Simulation summary

Within r2SCAN+rVV10 shifted to the HSE06 gap, C16H14Br2CuN2O4 (C2/c) is found to have a refractive index at 589 nm for light polarized along b of 1.71, a n (λ = 589 nm, E at 14° to c) of 1.88 and a refractive index at 589 nm in a direction 40° from the a axis of 2.19.
Within r2SCAN+U+rVV10 shifted to the HSE06 gap, CsNaCoCl4 (No. 11) is found to have a refractive index at 589 nm for light polarized along b of 1.66, a refractive index at 589 nm in a direction 9° from the a axis of 1.67 and a refractive index at 589 nm for light polarized nearly perpendicular to the ab plane of 1.68.